Computed values

Crystal  Symmetry  Method  Result
Sb$_{4}$Se$_{3}$Te$_{3}$  C2/m  PBEsol  unit cell volume 587.7 Å³; number of formula units Z 2
MnP-type PdSi  Pnma  PBEsol  unit cell volume 116.2 Å³; number of atoms in the cell 8
Zn$_{3}$SSe$_{2}$  P3m1  PET-MAD-S 1.6+D3(BJ) (machine-learned potential)  unit cell volume 127.7 Å³; number of formula units Z 1
ThGeO$_{4}$  I4$_{1}$/amd  r²SCAN  unit cell volume (Z = 4) 345.4 Å³
ScHfTi2Sb2  I4mm  optB88-vdW  unit cell volume 249.6 Å³; number of atoms in the cell 12
Li$_{2}$HfMoO$_{6}$  C2  PBE  unit cell volume (20 atoms) 251.8 Å³
Mg$_{2}$SnZnO$_{4}$  Pmm2  PBEsol  unit cell volume (Z = 1) 94.58 Å³
Ir4As4Te3Se  R3  PBEsol  unit cell volume (hexagonal axes, 36 atoms) 686.8 Å³; volume per atom 19.08 Å³
Sc4PSb3  Cmmm  PET-OMat-S (machine-learned potential)  unit cell volume (16 atoms) 380.1 Å³
W5Al  C2/m  r²SCAN  unit cell volume 188.5 Å³; number of atoms in the cell 12; volume per atom 15.71 Å³
Pb2SeTe  P4/mmm  PBEsol  unit cell volume (4 atoms) 124.2 Å³
stannite Cu$_{2}$HgSnSe$_{4}$  I-42m  LDA  unit cell volume (Z = 2) 377.5 Å³
ZrTiSiGe  Pmmm  PBE  unit cell volume 69.21 Å³; number of atoms in the cell 4
SiGe  P3m1  PBE  unit cell volume 131.7 Å³; number of atoms in the cell 6; volume per atom 21.96 Å³
InTiNbO$_{6}$  P4$_{2}$nm  r²SCAN  unit cell volume 209.3 Å³; number of formula units Z 2
Y$_{2}$MnSeS$_{3}$  R-3m  PET-OMat-S (machine-learned potential)  unit cell volume (hexagonal axes, Z = 6) 1056 Å³